compound & space group & case & functional & remark & result \\
\hline
wolframite NiWO$_{4}$ & - & +2% biaxial strain in the (001) plane & HSE06 & not the ground state & lowest optical phonon at the zone centre (negative if imaginary) 88.79 cm⁻¹ \\
Sr$_{4}$TeSI$_{2}$ & P2/m & - & PBEsol & - & lowest optical phonon at the zone centre (negative if imaginary) 50.56 cm⁻¹ \\
In$_{3}$BP$_{4}$ & Pmm2 & - & PBEsol & - & lowest optical phonon at the zone centre (negative if imaginary) 55.14 cm⁻¹ \\
HgBe$_{4}$Se$_{4}$Te & Imm2 & - & PET-OMAD-S (machine-learned potential) & - & lowest optical phonon at the zone centre (negative if imaginary) 32.63 cm⁻¹ \\
InVO$_{4}$ & I4$_{1}$/a & on the lattice of ScVO4 & HISS & - & lowest optical phonon at the zone centre (negative if imaginary) 144.7 cm⁻¹ \\
Ba$_{3}$SrNb$_{2}$O$_{9}$ & P$\bar{3}$m1 & -4.5% biaxial strain in the (10-10) plane & r2SCAN & - & lowest optical phonon at the zone centre (negative if imaginary) -121.1 cm⁻¹ \\
Sr$_{2}$Co$_{2}$GaGe & P4mm & on the lattice of Sr2Ir2GaGe & PBEsol & - & lowest optical phonon at the zone centre (negative if imaginary) 80.41 cm⁻¹ \\
NaSrPbNbO$_{6}$ & F$\bar{4}$3m & - & BEEF-vdW & - & lowest optical phonon at the zone centre (negative if imaginary) -165.3 cm⁻¹ \\
NiAs-type FeTe & - & - & CHGNet 0.3.0 (machine-learned potential) & - & lowest optical phonon at the zone centre (negative if imaginary) -89.89 cm⁻¹ \\
LaCu$_{2}$Ge$_{2}$ & I4/mmm & - & r2SCAN & - & lowest optical phonon at the zone centre (negative if imaginary) 52.94 cm⁻¹ \\
Cs$_{3}$RbTe$_{2}$ & P$\bar{4}$m2 & +1.5% biaxial strain in the (001) plane & HSE06 & - & lowest optical phonon at the zone centre (negative if imaginary) 34.81 cm⁻¹ \\
TiGaAs & P4/nmm & - & PBEsol & - & lowest optical phonon at the zone centre (negative if imaginary) 82.53 cm⁻¹; resistivity from phonons at 300 K (in the basal plane) 31.40 μΩ cm; resistivity from phonons at 300 K (along c) 51.09 μΩ cm; electron-phonon coupling constant λ 0.933; electrons' mean free path at 300 K 3.091 nm \\